Computed values

Calculations on triclinic C17H18ClNO (P-1, triclinic) with r²SCAN+rVV10 yield an energy separation between the two highest valence bands of 0.17 eV.

Calculations on orthorhombic Na2SiO3 (Cmc21, orthorhombic) with DFT (r2SCAN) yield an energy separation between the two highest valence bands of 0.00 eV.

Calculations on trigonal KGaPH (P3m1, trigonal) with DFT (r2SCAN) yield an energy separation between the two highest valence bands of 0.00 eV.

With r²SCAN+rVV10, we obtain for triclinic Ag2InAsSe4 (P1, triclinic) an energy separation between the two highest valence bands of 0.39 eV.

With DFT (r2SCAN), we obtain for cubic Rb4CaCd3F12 (Im-3m, cubic) an energy separation between the two highest valence bands of 0.57 eV.

With r²SCAN+rVV10, we obtain for triclinic C15H16F3NO4 (P-1, triclinic) an energy separation between the two highest valence bands of 0.13 eV.

With DFT (r2SCAN), we obtain for hexagonal HoZn3P3 (P63/mmc, hexagonal) an energy separation between the two highest valence bands of 0.00 eV.

With DFT (r2SCAN), we obtain for monoclinic Ti2O(PO4)2·H2O (P21, monoclinic) an energy separation between the two highest valence bands of 0.00 eV.